First-principles data

formula & symmetry & method & result \\
\hline
zinc tin sulfide (ZnSnS3) & R-3 & r2SCAN+D3(BJ) & cell volume V (hexagonal axes) 636.0 Å³; number of formula units Z 6 \\
Ag3Hg2In3Te2Se6 & P1 & HISS & cell volume V 471.5 Å³; number of formula units Z 1 \\
NiCrIO6 & P42nm & r2SCAN+U & conventional cell volume 189.4 Å³; number of formula units Z 2; volume per atom 10.52 Å³ \\
tin cadmium oxide (SnCdO2) & P4mm & r2SCAN+rVV10 & unit cell volume 66.31 Å³; number of formula units Z 1; volume per atom 16.58 Å³ \\
BiPt2Te2 & P63/mmc & r2SCAN+rVV10 & conventional cell volume (10 atoms) 240.7 Å³ \\
calcium zinc oxide (CaZn2O3) & I-4m2 & MACE-MPA-0 (machine-learned potential) & cell volume V 168.9 Å³; number of atoms in the cell 12; volume per atom 14.07 Å³ \\
HgPbSe2 & P-4m2 & PBEsol & volume of the unit cell 268.4 Å³; number of atoms in the cell 8 \\
half-Heusler MgCuSb & F-43m & PBEsol & cell volume V (12 atoms) 234.5 Å³ \\
titanium tungsten molybdenum carbide (TiWMoC2) & R3m & PBEsol & unit cell volume (hexagonal axes, 15 atoms) 171.7 Å³ \\
magnesium cobalt silicide (MgCoSi2) & Cmcm & r2SCAN & unit cell volume 217.1 Å³; number of formula units Z 4; volume per atom 13.57 Å³ \\
ScPtGa intermetallic & Pnma & r2SCAN & unit cell volume 206.9 Å³; number of atoms in the cell 12 \\
Au3AgZn4 intermetallic & R-3m & PET-OMat-S (machine-learned potential) & unit-cell volume (hexagonal axes, 24 atoms) 388.0 Å³ \\